First-principles data

Within DFT-r2SCAN, MgTiB4 (P6/mmm) (spin-orbit: if heavy) is found to have a r2SCAN resistivity of a square wire of width 8 nm at 300 K, including any spin-orbit correction of 18.5 micro-ohm cm.

Sc$_4$N$_3$ (R$\bar{3}$m) was studied in DFT-r2SCAN, where its r2SCAN resistivity of a square wire of width 8 nm at 300 K, including any spin-orbit correction equals 34.8 micro-ohm cm, its τ$_{Drude}$ (300 K, r2SCAN, SOC-corrected where applicable) equals 25.7 fs, its ρ$_{ph}$(77 K) from Ziman's resistivity formula equals 0.90 micro-ohm cm, its plasma frequency (r2SCAN, with any SOC correction) equals 2.87 eV, its r2SCAN phonon-limited temperature coefficient of resistivity α at 300 K with any correction for spin-orbit coupling equals 0.491 % per K and its ρ$_{max}$/ρ$_{min}$ over directions (r2SCAN, SOC-corrected where applicable) equals 6.18.

Sc3CS2 (P-3m1) (spin-orbit: if heavy) was studied in DFT-r2SCAN, where its r2SCAN resistivity of a square wire of width 8 nm at 300 K, including any spin-orbit correction equals 42.7 micro-ohm cm.

Within DFT-r2SCAN, Ni$_2$ScSi$_2$ (I4/mmm) is found to have a r2SCAN resistivity of a square wire of width 8 nm at 300 K, including any spin-orbit correction of 17.8 micro-ohm cm, a τ$_{Drude}$ (300 K, r2SCAN, SOC-corrected where applicable) of 11.6 fs, a r2SCAN Ziman electron-phonon resistivity at 77 K, SOC-corrected where applicable of 1.99 micro-ohm cm, a plasma frequency (r2SCAN, with any SOC correction) of 5.12 eV, a r2SCAN phonon-limited temperature coefficient of resistivity α at 300 K with any correction for spin-orbit coupling of 0.387 % per K and a ρ$_{max}$/ρ$_{min}$ over directions (r2SCAN, SOC-corrected where applicable) of 1.88.